Simulation summary

When RuMo<sub>2</sub>Se<sub>4</sub> [P-1] (temperature: 780, grain: 50) is calculated with r²SCAN+rVV10, the lattice thermal conductivity in its best direction at 780 K by the Boltzmann equation in r2SCAN is 4.13 W/(m K), the mean lattice thermal conductivity with one isotope of each element at 780 K by the Boltzmann equation in r2SCAN is 3.80 W/(m K), the share of the heat-carrying phonons' scattering that is by four-phonon collisions at 780 K by the Boltzmann equation in r2SCAN is 4.4 %, the free path beyond which half of the heat is carried at 780 K by the Boltzmann equation in r2SCAN is 55.8 nm, the lattice thermal conductivity along a at 780 K by the Boltzmann equation in r2SCAN is 3.98 W/(m K) and the lattice thermal conductivity along b at 780 K by the Boltzmann equation in r2SCAN is 3.92 W/(m K).